Experimental results

In the laboratory, C8Rb shows a Sommerfeld coefficient of 5.814 mJ/(mol K²).

In the laboratory, Pb shows a Sommerfeld coefficient of 3.14 mJ/(mol K²).

According to lab measurements, Ti3AlC2 (MAX phase) has a Sommerfeld coefficient of 4.5 mJ/(mol K²).

According to lab measurements, YbCo2Zn20 (Fd-3m, CeCr2Al20 type, approximate, low-temperature heavy-fermion value, zero field) has a Sommerfeld coefficient of 8050 mJ/(mol K²).

According to lab measurements, UIr2Si2 (P4/nmm, CaBe2Ge2 type) has a Sommerfeld coefficient of 105 mJ/(mol K²).

In the laboratory, CeAl3 (normal state, extrapolated to 0 K) shows a Sommerfeld coefficient of 1620 mJ/(mol K²).

In the laboratory, Mo0.9Re0.1 (Im-3m, bcc) shows a Sommerfeld coefficient of 2.6 mJ/(mol K²).

In the laboratory, Li0.9Mo6O17 shows a Sommerfeld coefficient of 5 mJ/(mol K²).

According to lab measurements, URu2Si2 (in the antiferromagnetically ordered state) has a Sommerfeld coefficient of 50 mJ/(mol K²).

In the laboratory, Nb2SnC (MAX phase) shows a Sommerfeld coefficient of 3.148 mJ/(mol K²).

In the laboratory, UBe13 (approximate value) shows a Sommerfeld coefficient of 700 mJ/(mol K²).

According to lab measurements, CoSi has a Sommerfeld coefficient of 1.3 mJ/(mol K²).